Calculated properties

L10 CoPt [P4/mmm]
functional: GGA-PBEsol
volume of the unit cell: 25.83 Å³
number of atoms in the cell: 2

LaPt3Zn2 [P6/mmm]
functional: HSEsol
unit cell volume: 105.3 Å³
number of atoms in the cell: 6

BaLaS4Sc2Se2Tl [Cc]
functional: r²SCAN
volume of the conventional unit cell: 1130 Å³
number of atoms in the cell: 44

C54-Si2Ti
functional: PET-OMat-S (machine-learned potential)
unit cell volume: 339.3 Å³
number of atoms in the cell: 24
volume per atom: 14.14 Å³